DFT results

crystal & space group & system & method & remark & mean lattice thermal conductivity at 300 K by the Boltzmann equation in a learned potential, with one element's mass changed [W/(m K)] & lattice thermal conductivity in its best direction at 300 K by the Boltzmann equation in a learned potential, with one element's mass changed [W/(m K)] & lattice thermal conductivity in its worst direction at 300 K by the Boltzmann equation in a learned potential, with one element's mass changed [W/(m K)] & ratio of the best direction's lattice thermal conductivity to the worst's at 300 K by the Boltzmann equation in a learned potential, with one element's mass changed & mean lattice thermal conductivity with one isotope of each element at 300 K by the Boltzmann equation in a learned potential, with one element's mass changed [W/(m K)] & lattice thermal conductivity along a at 300 K by the Boltzmann equation in a learned potential, with one element's mass changed [W/(m K)] \\
\hline
GdCuO2 & R-3m & temperature: 300, mass of: Cu, mass: 197.0 & Boltzmann equation in PET-OMat, on a structure that the potential relaxed and DFT didn't, with Cu's mass set to 197 & without scattering by spins & 11.19 & 14.51 & 9.53 & 1.52 & 11.51 & 9.53 \\